First-principles data

monoclinic Cu2GeS3 (space group Cc), +0.75% isotropic strain within the (001) plane
functional: DFT (r2SCAN)
minimum optical phonon frequency ω_min at the Γ point (imaginary modes negative): 66.79 cm⁻¹

AgAl2O3I (space group Cm)
functional: DFT (PBEsol)
minimum optical phonon frequency ω_min at the Γ point (imaginary modes negative): 39.61 cm⁻¹

Ba2AuAs (space group R-3m)
functional: DFT (r2SCAN)
minimum optical phonon frequency ω_min at the Γ point (imaginary modes negative): 53.15 cm⁻¹
average lattice thermal conductivity at 300 K: 1.204 W/mK
κ_lat ⊥ c at 300 K: 1.304 W/mK
lattice thermal conductivity parallel to c (300 K): 1.005 W/mK
directionally averaged lattice thermal conductivity at 300 K without isotope scattering: 1.205 W/mK

Y2SeH4 (space group R-3m)
functional: DFT (PBEsol)
minimum optical phonon frequency ω_min at the Γ point (imaginary modes negative): 114.4 cm⁻¹

Fe3Al2Ge (space group P-3m1), same cell size and shape as Fe3Al2Si
functional: DFT (r2SCAN)
minimum optical phonon frequency ω_min at the Γ point (imaginary modes negative): 155.9 cm⁻¹

AgF (space group P6_3/mmc)
functional: hybrid DFT (HSE06)
remark: doubtful: it relaxed to a cell whose proportions differ from the given one's by over 8%
minimum optical phonon frequency ω_min at the Γ point (imaginary modes negative): 59.72 cm⁻¹

IrCu2 (space group C2/m)
functional: DFT (r2SCAN)
minimum optical phonon frequency ω_min at the Γ point (imaginary modes negative): 84.93 cm⁻¹

LaSn2 (space group P-3m1), same cell size and shape as SrSn2
functional: DFT (r2SCAN)
minimum optical phonon frequency ω_min at the Γ point (imaginary modes negative): 83.17 cm⁻¹

Ca2BN2I (space group R-3m)
functional: DFT (r2SCAN)
minimum optical phonon frequency ω_min at the Γ point (imaginary modes negative): 74.46 cm⁻¹
average lattice thermal conductivity at 300 K: 5.915 W/mK
κ_lat ⊥ c at 300 K: 7.293 W/mK
lattice thermal conductivity parallel to c (300 K): 3.161 W/mK
directionally averaged lattice thermal conductivity at 300 K without isotope scattering: 5.986 W/mK

SnGe5C2 (space group R3m), -1.5% isotropic strain within the (0001) plane
functional: PET-OMAD-S (machine-learned potential)
minimum optical phonon frequency ω_min at the Γ point (imaginary modes negative): 43.54 cm⁻¹

TiSe2 (space group P63mc)
functional: r²SCAN+D3(BJ)
minimum optical phonon frequency ω_min at the Γ point (imaginary modes negative): 22.37 cm⁻¹

L12 Ni3Fe (space group Pm-3m), -3% uniaxial strain along [110]
functional: EAM (force field)
minimum optical phonon frequency ω_min at the Γ point (imaginary modes negative): 200.2 cm⁻¹

Cu2CaGeSe4 (space group I-42m)
functional: DFT (PBEsol)
minimum optical phonon frequency ω_min at the Γ point (imaginary modes negative): 24.17 cm⁻¹

AlLaSn (space group P4/nmm)
functional: DFT (PBEsol)
minimum optical phonon frequency ω_min at the Γ point (imaginary modes negative): 34.94 cm⁻¹

Al2AsSb (space group R3m)
functional: DFT (PBEsol)
minimum optical phonon frequency ω_min at the Γ point (imaginary modes negative): 42.05 cm⁻¹

SrLa2Hg3 (space group P4/mmm), +4.5% shear strain between [100] and [001]
functional: DFT (PBEsol)
minimum optical phonon frequency ω_min at the Γ point (imaginary modes negative): 38.15 cm⁻¹

La2Au (space group P-3m1), same cell size and shape as La2Ir
functional: PET-OMat-S (machine-learned potential)
minimum optical phonon frequency ω_min at the Γ point (imaginary modes negative): 64.22 cm⁻¹

RuGaGe (space group F-43m)
functional: DFT (r2SCAN)
minimum optical phonon frequency ω_min at the Γ point (imaginary modes negative): 175.1 cm⁻¹

ZnGa2S2Te2 (space group C2)
functional: DFT (r2SCAN)
minimum optical phonon frequency ω_min at the Γ point (imaginary modes negative): 68.61 cm⁻¹
mean clamped-ion dielectric constant: 7.241
n_avg (long-wavelength limit, mean over directions): 2.691

LaSc2H3At6 (space group Cm), same cell size and shape as LaSc2F3At6
functional: PET-MAD-S 1.6+D3(BJ) (machine-learned potential)
minimum optical phonon frequency ω_min at the Γ point (imaginary modes negative): 45.13 cm⁻¹